First-principles data

r²SCAN run on In2O3 (indium(III) oxide) (space group P-4m2) finished: cell volume V = 70.33 Å³, number of formula units Z = 1, volume per atom = 14.07 Å³
GGA-PBE run on cadmium mercury telluride (CdHg2Te3) (space group P3m1) finished: cell volume V (6 atoms) = 218.8 Å³